According to HSE06 hybrid DFT, VNi5 (space group Cmmm) (remark: without LO-TO splitting) has a maximum zone-center phonon frequency (no LO-TO splitting) of 293 1/cm.
At the r2SCAN meta-GGA level, La2PdPt3Sb4 (space group P-4m2) shows a Fermi-level density of states of 0.28 per eV per atom.
At the DFT (PBEsol) level, trigonal potassium technetium fluoride K$_2$TcF$_6$ (space group P$\bar{3}$m1) (constrained to the Ag$_2$TcF$_6$ lattice) (remark: doubtful: the average over energy may be far from the value at the Fermi level itself, and can even change the other way) shows a density of states within about 0.2 eV of the Fermi energy of 1.614 states/eV per atom.
According to r2SCAN with HSE06 band edges, the Sm self-interstitial (Sm_i) in lithium samarium antimonide Li3SmSb2 (space group #164) (optimal growth conditions for forming the defect) (remark: further charges may be stable) has a formation energy (charge +3, Fermi level at VBM) of 1.40 eV and a formation energy (charge +2, Fermi level at VBM) of 1.27 eV.